Q: What does the Bethe-Salpeter equation (on r²SCAN's bands) give for Na3PO3Se (R3c)?
A: The total oscillator strength of the first bright exciton is 2.56 per nm³, the height of the lowest singlet exciton above the lowest triplet is 573.3 meV, the best-polarised oscillator strength of the first bright exciton is 3.8 per nm³, the binding energy of the lowest singlet exciton by the Bethe-Salpeter equation is 1.120 eV, the height of the first bright exciton above the lowest singlet is 592 meV and the separation of the lowest singlet from the first that isn't dark is 92 meV.

Q: What does the Bethe-Salpeter equation (on r²SCAN's bands) give for RbCO2N6 (P-1)?
A: The total oscillator strength of the first bright exciton is 0.43 per nm³, the height of the lowest singlet exciton above the lowest triplet is 654.7 meV, the best-polarised oscillator strength of the first bright exciton is 1.3 per nm³, the binding energy of the lowest singlet exciton by the Bethe-Salpeter equation is 2.278 eV, the height of the first bright exciton above the lowest singlet is 371 meV and the separation of the lowest singlet from the first that isn't dark is 0.000 meV.

Task: estimate the the Bethe-Salpeter equation (on r²SCAN's bands) result for AsSCl (P2_1/c).
Answer: total oscillator strength of the first bright exciton 0.28 per nm³, height of the lowest singlet exciton above the lowest triplet 179.2 meV, best-polarised oscillator strength of the first bright exciton 0.9 per nm³, binding energy of the lowest singlet exciton by the Bethe-Salpeter equation 0.374 eV and height of the first bright exciton above the lowest singlet 0.000 meV

Task: estimate the the Bethe-Salpeter equation (on r²SCAN's bands) result for silver cyanide (AgCN) (R3m).
Answer: total oscillator strength of the first bright exciton 5.00 per nm³, height of the lowest singlet exciton above the lowest triplet 290.8 meV, binding energy of the lowest singlet exciton by the Bethe-Salpeter equation 0.771 eV and height of the first bright exciton above the lowest singlet 0.000 meV

Q: What does the Bethe-Salpeter equation (on r²SCAN's bands) give for AuCs2OH (P2_1/m)?
A: The total oscillator strength of the first bright exciton is 1.94 per nm³, the height of the lowest singlet exciton above the lowest triplet is 663.0 meV, the best-polarised oscillator strength of the first bright exciton is 5.8 per nm³, the binding energy of the lowest singlet exciton by the Bethe-Salpeter equation is 0.776 eV and the height of the first bright exciton above the lowest singlet is 0.000 meV.

Q: What does the Bethe-Salpeter equation (on r²SCAN's bands) give for rock-salt LiCl (Fm-3m)?
A: The total oscillator strength of the first bright exciton is 41.79 per nm³, the height of the lowest singlet exciton above the lowest triplet is 232.3 meV, the binding energy of the lowest singlet exciton by the Bethe-Salpeter equation is 1.061 eV and the height of the first bright exciton above the lowest singlet is 0.000 meV.